Q: What does PBE give for cubic lead hafnium oxide (space group Pm-3m)?
A: The volume of the unit cell (5 atoms) is 72.19 Å³.

Q: What does HSE06 give for tetragonal ZrScGe2As2 (space group P4mm)?
A: The volume of the unit cell is 113.7 Å³, the number of atoms in the cell is 6 and the volume per atom is 18.94 Å³.

Q: What does PBEsol give for tetragonal ZnPd3Y2Si4 (space group P-4m2)?
A: The volume of the unit cell is 167.3 Å³, the number of formula units Z is 1 and the volume per atom is 16.73 Å³.

Q: What does HSE06+D3 give for Ta2NiS5 (space group Cmcm)?
A: The volume of the unit cell (32 atoms) is 591.4 Å³.

Q: What does MACE-MPA-0 (machine-learned potential) give for In3Al4P4Bi3 (space group R3m)?
A: The volume of the unit cell (hexagonal axes) is 1154 Å³ and the number of formula units Z is 3.

Task: estimate the PBE result for rhombohedral LaFeO3 (space group R-3c).
Answer: volume of the unit cell (hexagonal axes, 30 atoms) 352.9 Å³

Task: estimate the PBE result for L12 MnPt3 (space group Pm-3m).
Answer: volume of the unit cell (Z = 1) 60.52 Å³

Q: What does r²SCAN+U give for Ni4CoO5 (space group I4/m)?
A: The volume of the unit cell (Z = 2) is 185.0 Å³.

Q: What does r²SCAN+rVV10 give for monoclinic HfK2Br2Cl4 (space group C2/m)?
A: The volume of the unit cell is 518.0 Å³ and the number of atoms in the cell is 18.

Q: What does vdW-DF-cx give for tetragonal Ca4GeS5 (space group I4)?
A: The volume of the unit cell (Z = 2) is 449.0 Å³.

Task: estimate the r²SCAN result for orthorhombic GaCo3Mn2 (space group Cmmm).
Answer: volume of the unit cell 283.2 Å³ and number of formula units Z 4

Task: estimate the optPBE-vdW result for Mg2LuAg (space group F-43m).
Answer: volume of the unit cell (Z = 4) 347.5 Å³ and volume per atom 21.72 Å³

Q: What does HSE06 give for trigonal Hg5CdTe6 (space group P31m)?
A: The volume of the unit cell is 423.2 Å³, the number of formula units Z is 1 and the volume per atom is 35.27 Å³.

Q: What does r²SCAN+U give for Cr2NF3 (space group Imm2)?
A: The volume of the unit cell is 150.7 Å³ and the number of formula units Z is 2.

Task: estimate the MACE-MPA-0 (machine-learned potential) result for tetragonal VNbSi (space group P4/nmm).
Answer: volume of the unit cell (Z = 2) 88.30 Å³ and volume per atom 14.72 Å³

Task: estimate the r²SCAN+U result for trigonal Cr2MnBaO8 (space group P-3m1).
Answer: volume of the unit cell 190.3 Å³ and number of atoms in the cell 12